Formula; Space group; Method; Remark; Result
As₄MnRu; P2/m; DFT (r2SCAN); -; "maximum local magnetic moment 2.99 μ_B; magnetisation μ_0M 0.00 T; absolute spin polarisation at the Fermi level 0.00 %; magnetic energy difference ΔE = E_other − E_FM (lowest-energy other order) -57 meV per magnetic atom"
CoCu3Al4; P4/mmm; DFT (r2SCAN); -; "maximum local magnetic moment 0.88 μ_B; magnetisation μ_0M 0.00 T; absolute spin polarisation at the Fermi level 0.00 %; magnetic energy difference ΔE = E_other − E_FM (lowest-energy other order) -6 meV per magnetic atom"
KO₆SrTaTc; Cmmm; DFT (r2SCAN); -; "maximum local magnetic moment 1.39 μ_B; magnetic energy difference ΔE = E_other − E_FM (lowest-energy other order) -390.6 meV per magnetic atom"
CoLu₂Ru₃; R-3m; DFT (r2SCAN); -; "maximum local magnetic moment 1.53 μ_B; magnetisation μ_0M 0.10 T; absolute spin polarisation at the Fermi level 26 %; magnetic energy difference ΔE = E_other − E_FM (lowest-energy other order) 30 meV per magnetic atom"
Pd₄Zn; R-3m; DFT (r2SCAN); the magnetic order is undecided; "maximum local magnetic moment 0.29 μ_B; magnetisation μ_0M 0.10 T; absolute spin polarisation at the Fermi level 50 %; magnetic energy difference ΔE = E_other − E_FM (lowest-energy other order) -1 meV per magnetic atom"
Ag₈Cu₈Ge₇Hg₈MnS₃₂; I-4; DFT (r2SCAN); -; "maximum local magnetic moment 3.63 μ_B; magnetisation μ_0M 0.03 T; absolute spin polarisation at the Fermi level 99 %; magnetic energy difference ΔE = E_other − E_FM (lowest-energy other order) 16 meV per magnetic atom"
Mn₂NbP₁₂; C2/c; r2SCAN+rVV10; -; "maximum local magnetic moment 0.46 μ_B; magnetisation μ_0M 0.00 T; magnetic energy difference ΔE = E_other − E_FM (lowest-energy other order) -30 meV per magnetic atom"
CoNi₂Sc₄; R-3m; DFT (r2SCAN); -; "maximum local magnetic moment 0.98 μ_B; magnetisation μ_0M 0.00 T; absolute spin polarisation at the Fermi level 0.00 %; magnetic energy difference ΔE = E_other − E_FM (lowest-energy other order) -5 meV per magnetic atom"